Simulation summary

| crystal | symmetry | method | result |
|---|---|---|---|
| Y5Si3 | P63/mcm | r²SCAN | unit cell volume (Z = 2) 396.2 Å³ |
| CrMnV8 | No. 12 | PBEsol | unit cell volume (Z = 2) 247.9 Å³ |
| Ca6SbP5 | P31m | PBEsol | unit cell volume (12 atoms) 296.9 Å³ |
| C6HfNb3Ta2 | No. 123 | PET-MAD-S 1.6 (machine-learned potential) | unit cell volume (Z = 1) 136.7 Å³; volume per atom 11.39 Å³ |
| Nb2O12SSi2 | No. 9 | r²SCAN | unit cell volume (68 atoms) 1003 Å³ |
| BiF6La | No. 6 | HSE06 | unit cell volume (8 atoms) 114.0 Å³; volume per atom 14.25 Å³ |
| olivine AsFeLiO4 | No. 62 | PBE+U | unit cell volume (28 atoms) 327.6 Å³ |
| N2NbTa | No. 44 | LDA | unit cell volume 83.15 Å³; number of atoms in the cell 8; volume per atom 10.39 Å³ |